First-principles data

Pb2InNpBr8 in P2/m, no. 10 was studied in r²SCAN+U, where its electrons per atom (filled shells, Pb 6s) equals 2.0, its band centre from the valence band top (filled shells, Pb 6s) equals -7.52 eV, its electrons per atom (filled shells, Pb 6p) equals 1.3, its electrons per atom (filled shells, In 5s) equals 1.9, its band centre from the valence band top (filled shells, In 5s) equals -2.29 eV and its electrons per atom (filled shells, In 5p) equals 0.8. Ag6W3O8(TeO3)4 in C2/c was studied in r2SCAN meta-GGA, where its electrons per atom (filled shells, Te 5p) equals 1.9, its band centre from the valence band top (filled shells, Te 5p) equals -4.90 eV, its electrons per atom (filled shells, O 2p) equals 4.9 and its band centre from the valence band top (filled shells, O 2p) equals -3.46 eV. La2Fe5Co12 in R-3m was studied in r2SCAN meta-GGA, where its electrons per atom (filled shells, La 5d) equals 2.6, its band centre from the Fermi level (filled shells, La 5d) equals -2.63 eV, its electrons per atom (filled shells, La 4f) equals 0.2, its band centre from the Fermi level (filled shells, La 4f) equals -1.86 eV, its electrons per atom (filled shells, Fe 3d) equals 6.7 and its band centre from the Fermi level (filled shells, Fe 3d) equals -2.90 eV. ZrNb6Cl18 in R-3 was studied in r²SCAN+rVV10, where its electrons per atom (filled shells, Zr 4d) equals 2.4, its electrons per atom (filled shells, Nb 4d) equals 3.8, its band centre from the valence band top (filled shells, Nb 4d) equals -3.31 eV, its electrons per atom (filled shells, Cl 3p) equals 5.3 and its band centre from the valence band top (filled shells, Cl 3p) equals -4.56 eV. Within r2SCAN meta-GGA, Ta2MnRu in Fm-3m, no. 225 is found to have an electrons per atom (filled shells, Ta 5d) of 3.9, a band centre from the Fermi level (filled shells, Ta 5d) of -3.60 eV, an electrons per atom (filled shells, Mn 3d) of 6.0, a band centre from the Fermi level (filled shells, Mn 3d) of -2.36 eV, an electrons per atom (filled shells, Ru 4d) of 7.3 and a band centre from the Fermi level (filled shells, Ru 4d) of -4.11 eV. Ca2TiPd3As4 in P-4m2, no. 115 was studied in r2SCAN meta-GGA, where its electrons per atom (filled shells, As 4p) equals 3.9 and its band centre from the Fermi level (filled shells, As 4p) equals -3.85 eV. Within r²SCAN+rVV10, TlCuPaSe3 in Cmcm, no. 63 is found to have an electrons per atom (filled shells, Pa 5f) of 1.9, a band centre from the valence band top (filled shells, Pa 5f) of -1.02 eV, an electrons per atom (filled shells, Se 4p) of 4.5 and a band centre from the valence band top (filled shells, Se 4p) of -3.54 eV. Within r2SCAN meta-GGA, Y3Mg3PdCuGa in P-6 is found to have an electrons per atom (filled shells, Ga 4s) of 1.3, a band centre from the Fermi level (filled shells, Ga 4s) of -6.25 eV, an electrons per atom (filled shells, Ga 4p) of 2.9 and a band centre from the Fermi level (filled shells, Ga 4p) of -1.68 eV. La2ScRh4Sn3 in P-4m2, no. 115 was studied in r2SCAN meta-GGA, where its electrons per atom (filled shells, La 5d) equals 2.0, its band centre from the Fermi level (filled shells, La 5d) equals -2.25 eV, its electrons per atom (filled shells, La 4f) equals 0.2, its band centre from the Fermi level (filled shells, La 4f) equals -1.72 eV, its electrons per atom (filled shells, Sc 3d) equals 1.7 and its band centre from the Fermi level (filled shells, Sc 3d) equals -2.09 eV. Within r2SCAN meta-GGA, Sr2AgIn2 in Amm2, no. 38 is found to have an electrons per atom (filled shells, Ag 4d) of 9.9, a band centre from the Fermi level (filled shells, Ag 4d) of -4.94 eV, an electrons per atom (filled shells, In 5s) of 1.5, a band centre from the Fermi level (filled shells, In 5s) of -5.26 eV, an electrons per atom (filled shells, In 5p) of 2.8 and a band centre from the Fermi level (filled shells, In 5p) of -1.46 eV. TlPa2Cl8 in P-1, no. 2 was studied in r²SCAN+rVV10, where its electrons per atom (filled shells, Tl 6s) equals 2.0, its band centre from the Fermi level (filled shells, Tl 6s) equals -5.84 eV, its electrons per atom (filled shells, Tl 6p) equals 0.6, its electrons per atom (filled shells, Pa 6d) equals 1.6, its electrons per atom (filled shells, Pa 5f) equals 1.9 and its band centre from the Fermi level (filled shells, Pa 5f) equals -1.21 eV. Within r2SCAN meta-GGA, Mg8PdSi2 in C2/m, no. 12 is found to have an electrons per atom (filled shells, Pd 4d) of 9.7, a band centre from the Fermi level (filled shells, Pd 4d) of -3.51 eV, an electrons per atom (filled shells, Si 3p) of 4.4 and a band centre from the Fermi level (filled shells, Si 3p) of -2.96 eV.